DFT results

[r²SCAN+rVV10] K₂Sc₉Te₁₂ in P-31m: unit cell volume = 687.7 Å³, number of atoms in the cell = 23